Computed values

Q: What does r²SCAN + SOC give for FPtS4 [P-1]?
A: The valence-band spin splitting Δv is 0.00 meV, the valence-band spin-splitting coefficient α is 0.00 eV Å, the CB spin splitting is 0.00 meV and the conduction-band spin-splitting constant α is 0.00 eV Å.

Task: estimate the r²SCAN + SOC result for RbSrScF6 [Imma].
Answer: valence-band spin splitting Δv 0.00 meV, valence-band spin-splitting coefficient α 0.00 eV Å, CB spin splitting 0.00 meV and conduction-band spin-splitting constant α 0.00 eV Å

Task: estimate the r²SCAN + SOC result for HgAl2Br8 [C2/m].
Answer: valence-band spin splitting Δv 0.00 meV, valence-band spin-splitting coefficient α 0.00 eV Å, CB spin splitting 0.00 meV and conduction-band spin-splitting constant α 0.00 eV Å

Q: What does r²SCAN + SOC give for CdK2O4Pd [P2/m]?
A: The valence-band spin splitting Δv is 0.00 meV, the valence-band spin-splitting coefficient α is 0.00 eV Å, the CB spin splitting is 0.00 meV and the conduction-band spin-splitting constant α is 0.00 eV Å.

Q: What does r²SCAN + SOC give for Br2Cs2F4Se [I4/mmm]?
A: The valence-band spin splitting Δv is 0.00 meV, the valence-band spin-splitting coefficient α is 0.00 eV Å, the CB spin splitting is 0.00 meV and the conduction-band spin-splitting constant α is 0.00 eV Å.

Q: What does r²SCAN + SOC give for C24H24N4O4Si [P-1]?
A: The valence-band spin splitting Δv is 0.00 meV, the valence-band spin-splitting coefficient α is 0.00 eV Å, the CB spin splitting is 0.00 meV and the conduction-band spin-splitting constant α is 0.00 eV Å.

Task: estimate the r²SCAN + SOC result for indium monofluoride (InF) [Aem2].
Answer: valence-band spin splitting Δv 0.00 meV, valence-band spin-splitting coefficient α 0.10 eV Å and CB spin splitting 25 meV

Task: estimate the r²SCAN + SOC result for Ba2Se8Ti3 [C2/m].
Answer: valence-band spin splitting Δv 0.00 meV, valence-band spin-splitting coefficient α 0.00 eV Å, CB spin splitting 0.00 meV and conduction-band spin-splitting constant α 0.00 eV Å

Task: estimate the r²SCAN + SOC result for CaGeP2 [C2/c].
Answer: valence-band spin splitting Δv 0.00 meV, valence-band spin-splitting coefficient α 0.00 eV Å, CB spin splitting 0.00 meV and conduction-band spin-splitting constant α 0.00 eV Å

Q: What does r²SCAN + SOC give for Li3Zr4F19 [P-1]?
A: The valence-band spin splitting Δv is 0.00 meV, the valence-band spin-splitting coefficient α is 0.00 eV Å, the CB spin splitting is 0.00 meV and the conduction-band spin-splitting constant α is 0.00 eV Å.

Q: What does r²SCAN + SOC give for Ca4ZrTi3Si4O20 [P-1]?
A: The valence-band spin splitting Δv is 0.00 meV, the valence-band spin-splitting coefficient α is 0.00 eV Å, the CB spin splitting is 0.00 meV and the conduction-band spin-splitting constant α is 0.00 eV Å.

Task: estimate the r²SCAN + SOC result for Al3BC [P6_3/mmc].
Answer: valence-band spin splitting Δv 0.00 meV, valence-band spin-splitting coefficient α 0.00 eV Å, CB spin splitting 0.00 meV and conduction-band spin-splitting constant α 0.00 eV Å

Task: estimate the r²SCAN + SOC result for F4Ge2O [Cc].
Answer: valence-band spin splitting Δv 0.00 meV and CB spin splitting 1 meV

Task: estimate the r²SCAN + SOC result for Br2CdCl2Rb2 [I4/mmm].
Answer: valence-band spin splitting Δv 0.00 meV, valence-band spin-splitting coefficient α 0.00 eV Å, CB spin splitting 0.00 meV and conduction-band spin-splitting constant α 0.00 eV Å

Task: estimate the r²SCAN + SOC result for yttrium zirconate (Y2Zr2O7) [P2_1].
Answer: valence-band spin splitting Δv 4 meV and CB spin splitting 5 meV

Q: What does r²SCAN + SOC give for I2OTa [C2/m]?
A: The valence-band spin splitting Δv is 0.00 meV, the valence-band spin-splitting coefficient α is 0.00 eV Å, the CB spin splitting is 0.00 meV and the conduction-band spin-splitting constant α is 0.00 eV Å.

Task: estimate the r²SCAN + SOC result for AsBi3Sr6 [P2_1/c].
Answer: valence-band spin splitting Δv 0.00 meV, valence-band spin-splitting coefficient α 0.00 eV Å, CB spin splitting 0.00 meV and conduction-band spin-splitting constant α 0.00 eV Å

Task: estimate the r²SCAN + SOC result for CsCuH6Pt [P312].
Answer: valence-band spin splitting Δv 37 meV, valence-band spin-splitting coefficient α 0.23 eV Å and CB spin splitting 86 meV

Task: estimate the r²SCAN + SOC result for Ca6S5 [C2/m].
Answer: valence-band spin splitting Δv 0.00 meV, valence-band spin-splitting coefficient α 0.00 eV Å, CB spin splitting 0.00 meV and conduction-band spin-splitting constant α 0.00 eV Å

Q: What does r²SCAN + SOC give for schoenite (K2Mg(SO4)2·6H2O)?
A: The valence-band spin splitting Δv is 0.00 meV, the valence-band spin-splitting coefficient α is 0.00 eV Å, the CB spin splitting is 0.00 meV and the conduction-band spin-splitting constant α is 0.00 eV Å.

Q: What does r²SCAN + SOC give for BiK3O9Ta2 [P-3m1]?
A: The valence-band spin splitting Δv is 0.00 meV, the valence-band spin-splitting coefficient α is 0.00 eV Å, the CB spin splitting is 0.00 meV and the conduction-band spin-splitting constant α is 0.00 eV Å.

Task: estimate the r²SCAN + SOC result for Ga2Na8O7 [P2_1/c].
Answer: valence-band spin splitting Δv 0.00 meV, valence-band spin-splitting coefficient α 0.00 eV Å, CB spin splitting 0.00 meV and conduction-band spin-splitting constant α 0.00 eV Å

Task: estimate the r²SCAN + SOC result for Na4Se6Si2Sn [C2].
Answer: valence-band spin splitting Δv 31 meV and CB spin splitting 160 meV

Q: What does r²SCAN + SOC give for F12Hf3K2O [R-3m]?
A: The valence-band spin splitting Δv is 0.00 meV, the valence-band spin-splitting coefficient α is 0.00 eV Å, the CB spin splitting is 0.00 meV and the conduction-band spin-splitting constant α is 0.00 eV Å.